Crystal & Symmetry & Case & Method & Result \\
\hline
Cs2KAmBr6 & Fm-3m & - & r2SCAN+rVV10 & net moment 0.60 μB/atom \\
Cd1 F4 Na2 & Pbam & - & r2SCAN shifted to the HSE06 gap & onset of direct absorption at 1 per μm 6.80 eV; calculated onset above band gap 0.70 eV; onset of direct absorption at 10 per μm 7.39 eV; direct absorption at 589 nm 0.00 per μm; efficiency of an ideal solar cell 0.5 μm thick by direct absorption 0.0 % \\
Rh2AuIn4 & R-3m & - & r2SCAN & electrons per atom (filled shells, Rh 4d) 8.5; band centre from the Fermi level (filled shells, Rh 4d) -2.09 eV; electrons per atom (filled shells, Au 5d) 9.6; band centre from the Fermi level (filled shells, Au 5d) -4.69 eV; electrons per atom (filled shells, In 5s) 1.2; band centre from the Fermi level (filled shells, In 5s) -5.60 eV \\
F2 N2 Si1 Sr2 & P-3m1 & - & PBEsol & lowest optical phonon at the zone centre (negative if imaginary) 68.63 cm⁻¹; mean electronic relative permittivity 3.384; long-wavelength refractive index (mean over directions) 1.839 \\
F6 In1 Mg1 Rb1 & Imma & - & r2SCAN & quadrupole coupling size (Mg) 8.47 MHz; highest NQR line (Mg) 2.54 MHz; field gradient Vzz (In) -6.59 ×10²¹ V/m²; field gradient's asymmetry (In) 0.95; quadrupole coupling size (In) 123 MHz; highest NQR line (In) 18.9 MHz \\
Mg1 Ti2 & I4/mmm & - & r2SCAN & density of states within about 0.2 eV of the Fermi level 0.528 states/eV per atom; mean Fermi velocity 2.763 10⁵ m/s \\
Cr1 Ge3 Lu8 O20 & P1 & - & r2SCAN & calculated band gap 2.12 eV \\
Br1 Cu1 P4 S3 & Cmce & - & r2SCAN+rVV10 & mean Bader charge (Cu) 0.47 e; mean Bader charge (P) 0.48 e; mean Bader charge (S) -0.62 e; mean Bader charge (Br) -0.54 e \\
In4CrCl7 & C2/m & - & r2SCAN+U+rVV10 & nearest neighbours (Cr–Cl) 2.38 Å; nearest neighbours (In–Cl) 2.68 Å \\
Ca4 O9 Ta2 & P21/c & (10-2) face, top layer Ca2O, then O and, on the other side, top layer CaO, then 2 O & r2SCAN & mean surface energy 1.21 J/m²; filled surface states above valence top 0.32 eV; mean tensile surface stress averaged over directions -0.6 N/m \\
Ge1 Mn1 Sc1 & P-62m & (11-21) face, top layer 2 Ge, then 2 Sc & r2SCAN & work function 4.19 eV \\
CaPdPtGa2 & P4/nmm & - & r2SCAN & mean Bader charge (Ca) 1.46 e; mean Bader charge (Pd) -0.70 e; mean Bader charge (Pt) -1.55 e; mean Bader charge (Ga) 0.39 e \\
Cl5 Cs2 Mo1 O1 & I4mm & (100) face, slab thickness = 7.2 Å & HSE12s & largest spin moment on one atom 0.505 μB \\
Ba2 Ca1 Mn1 N4 & Pbca & - & r2SCAN & energy of formation -0.92 eV/atom \\
ordered AgGaS1.5Te0.5 & C2 & - & r2SCAN & lowest optical phonon at the zone centre (negative if imaginary) 24.28 cm⁻¹ \\
tetragonal BaSe3 (001)/cubic Cu3VS4 (100) junction & - & - & r2SCAN+rVV10 with HSE06 band edges & valence offset (film less substrate) -1.00 eV; conduction offset (film less substrate) -1.15 eV \\